Computed values

| Formula | Space group | Method | Lowest zone-centre optic mode frequency (negative when imaginary) [cm^-1] | Tr(κL)/3 at 300 K [W/(m·K)] | Lattice thermal conductivity κ⊥ (normal to c) at 300 K [W/(m·K)] | Average lattice thermal conductivity of the isotopically pure crystal at 300 K [W/(m·K)] |
|---|---|---|---|---|---|---|
| Ga2Al3N5 | R3m | DFT (r2SCAN) | 97.56 | 133.6 | 160.4 | 143.0 |